DFT results

DFT (PBEsol) run on ZrAl₂N (Cmmm) finished: unit cell volume = 110.3 Å³, number of atoms in the cell = 8
hybrid DFT (HSE06) run on CaYPd₂Sn₂ (P3̄m1) finished: unit cell volume (Z = 1) = 137.2 Å³, volume per atom = 22.87 Å³
PET-OMat-S (machine-learned potential) run on Li₆CoSb₂ (P6̄2m) finished: unit cell volume (Z = 1) = 161.5 Å³, volume per atom = 17.95 Å³
DFT (r2SCAN) run on TlCdZn2O4 (I-42m) finished: unit cell volume (Z = 2) = 232.5 Å³
hybrid DFT (HSE06) run on MgHfZn (P4/nmm) finished: unit-cell volume (6 atoms) = 117.3 Å³
rigid-ion Morse (force field) run on BaSr₂Co₃O₆ (C2) finished: unit-cell volume = 385.5 Å³, number of atoms in the cell = 24
hybrid DFT (HSE06) run on Cs₂SnTe₃ (C2/m) finished: unit cell volume = 1217 Å³, number of formula units Z = 4, volume per atom = 50.70 Å³
r²SCAN+U run on Fe₄Mo₃O₁₅ (R3) finished: unit cell volume (hexagonal axes) = 1115 Å³, number of atoms in the cell = 66